According to r²SCAN, Co3GaGe2 (P6/mmm, hexagonal) has a calculated bandgap of 0.0 eV.

According to HSE06, ZrSiO4 (P63mc, hexagonal) has a calculated minimum direct band gap of 6.402 eV.

According to r²SCAN+rVV10 shifted to the HSE06 gap, KRhTe2 (R-3m, rhombohedral) has a refractive index in the long-wavelength limit of 3.52, an ε_inf of 12.4, a n(589 nm) of 4.06, a zero-frequency electronic birefringence Δn(0) of 0.825, a birefringence at 589 nm of 1.765 and an optical absorption edge at 1 μm⁻¹ (direct transitions only) of 1.36 eV.

According to HSE06, SrPbF6 (R-3, rhombohedral) (lattice parameters set to BaPbF6 values) has a calculated bandgap of 5.1 eV.

At the r²SCAN level, Cu3AsSe4 (P-43m, cubic) shows an unscreened Drude ħω_p of 2.86 eV, an energy of the lowest plasmon mode of 18.09 eV, a percentage of solar radiation absorbed by an opaque slab of 65 %, a fraction of daylight transmitted by a 10-nm-thick film of 52 % and a ⟨ε2^inter⟩ (800–2500 nm) of 9.5.

At the a dielectric-dependent hybrid + spin-orbit coupling level, the BiGaO3–KTaO3 heterointerface (substrate: BiGaO3(001)) (remark: this method failed a lab check: barrier for electrons) shows a conduction band discontinuity ΔEc (positive if higher in the second layer) of -0.403 eV.

According to r²SCAN, Ca2Rh5ZnB2 (P4/mbm, tetragonal) has a hyperbolic bandwidth of 0.00 eV and a ⟨ε2^inter⟩ (800–2500 nm) of 30.

At the HSE06 level, Ba4Sc2TaSnO12 (I4/mmm, tetragonal) shows a volume per atom of 14 A^3/atom.